We ran DFT-r2SCAN on intermetallic VCrMnIr (F-43m, cubic) and found that its energy above hull is 59 meV/atom, its cohesive energy is 4.96 eV/atom, its states at Fermi level is 0.60 per eV per atom, its unenhanced Sommerfeld coefficient is 5.68 mJ/(mol K²), its density is 10.67 g/cm³ and its formation energy with spin-orbit coupling is -0.333 eV/atom.